Simulation summary

Compound	Space group	Functional	Remark	Result
Al3SbO7	P-1, #2	r2SCAN	-	magnetic moment per formula unit 0.00 μB
Ba5O4Te	Immm, #71	r2SCAN	-	total spin moment 0.00 μB/formula unit
NaTl5Sr9O12	P31m, #157	r2SCAN+rVV10	-	magnetic moment per formula unit 0.00 μB
MnGe2	I4/mmm, #139	LDA	another spin order may be lower	magnetic moment 0.97 μB/formula unit
V2GeC	P6_3/mmc, #194	OFR2	-	magnetic moment 0.00 μB per formula unit
InO(NO3)	Aem2	rev-vdW-DF2	-	net moment m per formula unit 0.00 Bohr magnetons
Na3B3As2O9	P2_1/c, #14	r2SCANh	-	magnetic moment 0.00 μB/formula unit
Cu4Mn7O16	P2/m, #10	r2SCAN	-	net moment m per formula unit 21.00 Bohr magnetons
Sm2CrMoO8	I-4m2, #119	r2SCAN	another spin order may be lower	total spin moment 12.0 μB per formula unit
BaCe2ZnS5	I4/mcm	r2SCAN	the magnetic order is undecided	net magnetic moment 2.00 μB/formula unit
Co4RuNi	P-6m2, #187	r2SCAN+rVV10	another spin order may be lower	total magnetic moment 7.64 μB/formula unit
Cd2NbVO7	Ima2	PBE+U	-	magnetic moment per formula unit 0.00 μB
NaCoRhF6	P312, #149	PBEsol	-	magnetic moment per formula unit 3.00 μB
L12 Fe3Ga	Pm-3m	LDA (VWN)	-	total magnetic moment 6.72 μB per formula unit
Zr3S	Cmcm, #63	r2SCAN	-	magnetic moment per formula unit 0.00 μB
MoCo2Al	Fm-3m, #225	r2SCAN	-	M_tot 2.95 μB per formula unit
La3AlGe	C2/m, #12	r2SCAN	-	net magnetic moment 1.02 μB per formula unit
chalcopyrite copper gallium sulfide	-	r2SCAN+rVV10	-	magnetic moment per formula unit 0.00 μB
Mn2V3O8	C2/m	r2SCAN	-	net moment 0.00 μB/formula unit
Zr2Mn6B	Fm-3m	N12	another spin order may be lower	magnetic moment per formula unit 10.31 μB
Cd2In2Se5	Pm	r2SCAN+rVV10	-	magnetic moment per formula unit 0.00 μB
TiNb2Mn3	P4/mmm, #123	r2SCAN	-	magnetic moment per formula unit 0.47 μB
Ca3MgZrO6	R-3c, #167	r2SCAN	-	total magnetic moment 0.00 μB per formula unit
Na2SiOTe2	P2_1, #4	r2SCAN	-	net moment per formula unit 0.00 μB
Ba2Ag2HfSe5	C2/m, #12	r2SCAN+rVV10	-	net magnetic moment 0.00 μB per formula unit
rubidium vanadium(III) diphosphate (RbVP2O7)	P2_1/c, #14	r2SCAN+U	-	net magnetic moment 2.00 μB/formula unit
Sc2PtAu	P4/mmm	PBEsol	-	magnetic moment 0.00 μB per formula unit
Ba11Sr4ScO16	I4/mmm, #139	r2SCAN0	-	total magnetic moment per formula unit 0.00 μB
Ba2Se3	C2/m, #12	r2SCAN+rVV10	-	total spin moment 0.00 μB per formula unit
chalcopyrite ZnGeSb2	I-42d, #122	r2SCAN+rVV10	-	total spin moment per formula unit 0.00 μB
Co3GeAl2	P4/mmm, #123	r2SCAN	another spin order may be lower	total magnetic moment per formula unit 1.62 μB
CrCoRu2P2	Pmn2_1, #31	LDA	-	magnetic moment 0.00 μB per formula unit